DFT results

- Li3Ni2CoO6 (C2/m): r²SCAN+U VB1–VB2 splitting in the spin channel of the VBM 0.27 eV
- TlInNpCl6 (P4_2nm): r²SCAN+rVV10 VB1–VB2 splitting in the spin channel of the VBM 0.25 eV
- AgCrHfS4 (P2): r²SCAN VB1–VB2 splitting in the spin channel of the VBM 0.02 eV
- K4Tl3MnO8 (C2/m): r²SCAN VB1–VB2 splitting in the spin channel of the VBM 0.86 eV
- Cs2ReBr2Cl4 (I4/mmm): r²SCAN+rVV10 VB1–VB2 splitting in the spin channel of the VBM 0.00 eV
- SrScCmO4 (Cmc2_1): r²SCAN VB1–VB2 splitting in the spin channel of the VBM 0.00 eV
- Li3Mn2FeO6 (C2/m): r²SCAN+U VB1–VB2 splitting in the spin channel of the VBM 0.16 eV
- Sr2MnTe2F2 (P-4m2): r²SCAN VB1–VB2 splitting in the spin channel of the VBM 0.35 eV
- Ba2HfMoO6 (I4/mmm): r²SCAN+U VB1–VB2 splitting in the spin channel of the VBM 0.00 eV
- K2Co3V2O8(OH)2 (C2/m): r²SCAN+U VB1–VB2 splitting in the spin channel of the VBM 0.01 eV
- YNiIO6 (P312): r²SCAN VB1–VB2 splitting in the spin channel of the VBM 0.01 eV
- mullite-type SmMn2O5: r²SCAN+U VB1–VB2 splitting in the spin channel of the VBM 0.00 eV
- Ce4CmO10 (I4/mmm): r²SCAN VB1–VB2 splitting in the spin channel of the VBM 0.18 eV
- GdCo2CmO6 (Pmc21): r²SCAN+U VB1–VB2 splitting in the spin channel of the VBM 0.09 eV
- RbTlFe2Br8 (P-1): r²SCAN+U+rVV10 VB1–VB2 splitting in the spin channel of the VBM 0.01 eV
- CsPb2PdBr8 (P-1): r²SCAN+rVV10 VB1–VB2 splitting in the spin channel of the VBM 0.32 eV
- Cm2TeS2 (P-3m1): r²SCAN+rVV10 VB1–VB2 splitting in the spin channel of the VBM 0.20 eV
- Ca2CrF6 (P42/mnm): r²SCAN+U VB1–VB2 splitting in the spin channel of the VBM 0.00 eV
- InPuBr4 (C2/c): r²SCAN+rVV10 VB1–VB2 splitting in the spin channel of the VBM 0.00 eV, energy offset to the valence-band maximum of the other spin channel 0.39 eV
- Sr2AcReO6 (P-1): r²SCAN VB1–VB2 splitting in the spin channel of the VBM 0.04 eV
- Li4Am(BO3)2 (P4_2/mnm): r²SCAN VB1–VB2 splitting in the spin channel of the VBM 0.00 eV
- MnAl6Si4O19 (P2_1/m): r²SCAN+U VB1–VB2 splitting in the spin channel of the VBM 0.00 eV